Calculated properties

Task: estimate the r2SCAN meta-GGA result for YCrGe3 (P63/mmc).
Answer: unit-cell volume 184.8 Å³ and number of atoms in the cell 10

Q: What does MACE-MPA-0 (machine-learned potential) give for Ni6HfAl (P-6m2)?
A: The unit cell volume (8 atoms) is 97.33 Å³.

Q: What does r2SCAN meta-GGA give for Pb3Cd3STe5 (Pmmm)?
A: The cell volume V (12 atoms) is 363.4 Å³ and the volume per atom is 30.28 Å³.

Q: What does r2SCAN meta-GGA give for TiSb2 (C2/m)?
A: The unit cell volume (Z = 4) is 274.3 Å³.

Task: estimate the optB88-vdW result for MoSTe (R3m).
Answer: cell volume V (hexagonal axes) 197.4 Å³, number of atoms in the cell 9 and volume per atom 21.93 Å³

Task: estimate the r2SCAN+U result for gamma-MnO(OH) (P21/c).
Answer: cell volume (Z = 4) 138.6 Å³

Task: estimate the MACE-MPA-0 (machine-learned potential) result for Mg4P6Sb12S (I-43m).
Answer: volume of the unit cell (Z = 2) 1485 Å³ and volume per atom 32.27 Å³

Task: estimate the rev-vdW-DF2 result for ScTe5 (Cmcm).
Answer: unit cell volume (24 atoms) 793.7 Å³

Q: What does r2SCAN meta-GGA give for BaPbMo2O6 (Fm-3m)?
A: The volume of the conventional unit cell is 518.4 Å³ and the number of formula units Z is 4.

Q: What does r2SCAN0 give for BiGa7Rh8F48 (R-3)?
A: The volume of the unit cell (hexagonal axes, Z = 3) is 2279 Å³ and the volume per atom is 11.87 Å³.

Q: What does DFT (PBEsol) give for CdTa2O6 (C2/m)?
A: The unit cell volume is 240.0 Å³, the number of atoms in the cell is 18 and the volume per atom is 13.34 Å³.

Task: estimate the PET-OMat-S (machine-learned potential) result for Hf2TaNi (P4/mmm).
Answer: unit cell volume (Z = 1) 72.42 Å³

Task: estimate the r2SCAN meta-GGA result for hexagonal Gd2O3.
Answer: unit cell volume 70.98 Å³ and number of atoms in the cell 5

Q: What does DFT (PBE) give for MgRh6P4 (P-6m2)?
A: The unit-cell volume is 153.8 Å³, the number of atoms in the cell is 11 and the volume per atom is 13.98 Å³.

Q: What does HSE06 hybrid DFT give for Cs2CeI5Br (Cm) (remark: doubtful: this method may have relaxed the cell to another structure than the given one)?
A: The cell volume V (18 atoms) is 878.2 Å³ and the volume per atom is 48.79 Å³.

Q: What does PBE+D3(BJ) give for TaAsCl (P63mc)?
A: The unit cell volume is 117.3 Å³, the number of atoms in the cell is 6 and the volume per atom is 19.56 Å³.